Calculated properties

Calculations on RbTaWO6 [Ima2] with r2SCAN yield an electron effective mass m* of 2.00 m0.
With SevenNet-l3i5 (machine-learned potential), we obtain for CdHgSeTe [#31] a softest optical mode frequency at q = 0 (negative if unstable) of 19.73 1/cm.
Calculations on FeRu₄Ti₃ [#123] with r2SCAN + SOC yield a MCA constant of -0.84 MJ/m³, a magnetocrystalline anisotropy (MCA) of -0.59 meV per magnetic atom and a magnetization due to electron spin of 0.45 T.
With PBEsol, we obtain for Co₃Nb [#225] (in the NbCu₃ lattice) an electronic density of states near the Fermi level (within about 0.2 eV) of 2.526 states/eV per atom, an average Fermi velocity of 1.384 10⁵ m/s, a DOS spin polarization near EF of -61.86 %, a single-crystal elastic constant C11 of 48.47 GPa, a single-crystal elastic constant C12 of 181.9 GPa and a single-crystal elastic constant C44 of 52.78 GPa.